## NiFBr (P2_1/m, no. 11)
HSE06 results
remark: another spin order may be lower
magnetic moment: 2.00 μB per formula unit

## Mn23B3C3 (R3m, no. 160)
r2SCAN results
magnetic moment: 4.00 μB/formula unit

## ZnCu22Yb6 (Fm-3m, no. 225)
r2SCAN results
net magnetic moment per formula unit: 0.00 μB

## NiSbAs (Pmn2_1, no. 31)
r2SCAN results
net moment per formula unit: 0.00 μB

## NiYCaF7 (P6_3mc, no. 186)
r²SCAN+U results
remark: the magnetic order is undecided
magnetic moment per formula unit: 2.0 μB

## cubic perovskite CrBaO3
PBE results
remark: not the ground state
net magnetic moment per formula unit: 2.00 μB

## Zr2CrN (P-3m1)
LDA results
net magnetic moment: 0.00 μB per formula unit

## VBaCsF6 (Imma, no. 74)
r²SCAN+U results
total magnetic moment: 0.00 μB per formula unit

## In2EuAs2 (P6_3/mmc, no. 194)
r²SCAN+rVV10 results
total magnetic moment: 7.0 μB per formula unit

## Cu6BC5N2 (P3m1, no. 156)
r²SCAN+rVV10 results
net moment: 0.23 μB/formula unit

## Mn2BaSb2 (Fmmm, no. 69)
PBEsol results
remark: another spin order may be lower
total magnetic moment: 7.40 μB/formula unit

## Sn2Ga2Ca3GeO12 (I4_1/acd, no. 142)
HSE06 results
net moment: 0.00 μB/formula unit

## SnHfO3 (R-3, no. 148)
HSE06+D3 results
total magnetic moment: 0.00 μB/formula unit

## Cu7K3Cs2P4 (P3m1, no. 156)
r2SCAN results
magnetic moment: 0.00 μB per formula unit

## SrTlI3 (Cmcm, no. 63)
PBE results
total magnetic moment per formula unit: 0.00 μB

## PdBaS2 (Cmcm, no. 63)
rev-vdW-DF2 results
magnetic moment: 0.00 μB/formula unit